Task: estimate the r²SCAN+rVV10 result for C13H13F2NO5 (P-1).
Answer: unit cell volume (68 atoms) 602.5 Å³

Q: What does GGA-PBEsol give for ScHfTi2N4 (scandium hafnium titanium nitride) (P2/m)?
A: The unit cell volume (8 atoms) is 81.92 Å³.